formula & space group & functional & result \\
\hline
monoclinic V₆CN₅ & P2/m & PET-MAD-S 1.6 (machine-learned potential) & unit cell volume 104.2 Å³; number of formula units Z 1; volume per atom 8.682 Å³ \\
triclinic Y₂Th₅O₁₃ & P1 & DFT-r2SCAN & cell volume V (Z = 1) 301.4 Å³; volume per atom 15.07 Å³ \\